Task: estimate the r²SCAN result for tetragonal LaPt2GaGe (P4/nmm).
Answer: crystal density 11.5 g cm⁻³

Q: What does r²SCAN+rVV10 give for Si–Zr–O–N glass (27.5 at.% Si, 7.8 at.% Zr, 53.1 at.% O and 11.7 at.% N) (remark: a learned potential made the glass)?
A: The mass per unit volume is 2.944 g cm⁻³, the elastic modulus is 85.577 GPa, the mean cation coordination number is 4.290, the average nearest-neighbor bond length is 1.766 angstrom and the formation energy per atom is -2.682 eV per atom.

Q: What does r²SCAN+rVV10 give for Al–La–O glass (26.8 at.% Al, 13.2 at.% La and 60 at.% O) (remark: a learned potential made the glass)?
A: The volumetric mass density is 4.43 g cm⁻³.

Task: estimate the a learned potential result for amorphous Al65Sc29Si6 oxide.
Answer: density (d) 3.140 g cm⁻³, atomic density (N) 84.311 atoms/nm³ and mean cation coordination number 4.808